Simulation summary

PET-MAD, on structures that it relaxed and DFT didn't gives the (103) surface of NiPd4Pt8Al [P4/mbm] (remark: on (103), O next to Al, H to Pt) a H2O dissociation barrier from the adsorbed state, with energies and relaxed structures from a machine-learned interatomic potential of 0.54 eV and an energy of the H2O dissociation transition state, optimised and evaluated with a machine-learned interatomic potential of -0.17 eV.